Q: What does r2SCAN give for interstitial N next to interstitial O in diamond cubic Si (space group Fd-3m)?
A: The metastable (1+/0) level relative to the valence band maximum is 0.76 eV and the metastable (0/1−) level relative to the valence band maximum is 0.76 eV.

Q: What does HSE06 give for a pair made of F substituting for O and H in an interstitial position in rock-salt magnesium oxide?
A: The metastable (2+/1+) level relative to the valence band maximum is 4.85 eV, the metastable (2+/1+) level's depth below the conduction band minimum is 1.69 eV, the metastable (1+/0) level relative to the valence band maximum is 2.55 eV and the metastable (1+/0) level's depth below the conduction band minimum is 3.99 eV.

Task: estimate the HSE06 result for C substituting for O in bixbyite indium oxide (space group Ia3̄, No. 206) (remark: C_O(+6) may not be converged).
Answer: metastable (6+/5+) level relative to the valence band maximum 1.45 eV and metastable (6+/5+) level's depth below the conduction band minimum 1.16 eV

Task: estimate the HSE06 result for S substituting for O in beta-gallium oxide (remark: S_O(+4) may not be converged; the host may rearrange around S_O(+4)).
Answer: metastable (4+/3+) level relative to the valence band maximum 1.83 eV and metastable (4+/3+) level's depth below the conduction band minimum 2.35 eV

Task: estimate the r2SCAN result for Si on Y's site next to interstitial O in cubic Y2O3 (space group Ia-3).
Answer: metastable (2+/1+) level relative to the valence band maximum 0.04 eV, metastable (1−/2−) level relative to the valence band maximum 4.74 eV and metastable (2−/3−) level relative to the valence band maximum 4.21 eV

Q: What does PBE0 give for C on N's site next to Si on N's site in β-Si3N4 (space group P63/m) (remark: the host may rearrange around C_N–Si_N(+2))?
A: The metastable (3+/2+) level relative to the valence band maximum is 0.41 eV and the metastable (2+/1+) level relative to the valence band maximum is 1.28 eV.

Q: What does HSE06 give for a pair made of Cl substituting for O and the O self-interstitial in monoclinic zirconia (space group P2₁/c, No. 14) (remark: Cl_O–O_i(+3) has rearranged away from the named sites)?
A: The metastable (3+/2+) level relative to the valence band maximum is 1.52 eV and the metastable (3+/2+) level's depth below the conduction band minimum is 3.69 eV.

Q: What does r2SCAN give for a pair made of La substituting for Hf and Si substituting for Hf in baddeleyite-type hafnium oxide (remark: some electrons of La_Hf–Si_Hf(-3) may be the host's own)?
A: The metastable (2−/3−) level relative to the valence band maximum is 4.47 eV.